Computed values

With r2SCAN, we obtain for Pt6RhBa3B2 (space group R-3m, no. 166) a calculated Eg (with SOC) of 0.00 eV.
With HSE06, we obtain for a random alloy of InTa0.75Nb0.25O4 (space group P2/c) a calculated Eg (with SOC) of 5.08 eV, a calculated minimum direct band gap of 5.30 eV and a calculated bandgap bowing coefficient b of 0.57 eV.
Calculations on Ru2HfSc (space group Fm-3m, no. 225) with r2SCAN yield a calculated Eg (with SOC) of 0.00 eV.
With r2SCAN+rVV10, we obtain for Th5GeSe4 (space group Immm, no. 71) a calculated Eg (with SOC) of 0.00 eV.
Calculations on AuMnSb (space group F-43m, no. 216) with r2SCAN yield a calculated Eg (with SOC) of 0.00 eV.
With HSE06, we obtain for PtNi3Ca2P4 (space group P-4m2, no. 115) a calculated Eg (with SOC) of 0.00 eV.
With r2SCAN+rVV10, we obtain for PtPdSb6 (space group C2/m, no. 12) a calculated Eg (with SOC) of 0.00 eV.
Calculations on La8InBi5 (space group I-4) with r2SCAN+rVV10 yield a calculated Eg (with SOC) of 0.00 eV.
Calculations on PtLaSi3 (space group I4mm, no. 107) with r2SCAN yield a calculated Eg (with SOC) of 0.00 eV.
With HSE06, we obtain for Cu2AgSbTe4 (space group I-42m, no. 121) a calculated Eg (with SOC) of 0.00 eV.
Calculations on Sc3Bi2As (space group Fddd) with r2SCAN+rVV10 yield a calculated Eg (with SOC) of 0.00 eV.
With HSE06, we obtain for AgYbSb (space group Pnma, no. 62) a calculated Eg (with SOC) of 0.00 eV.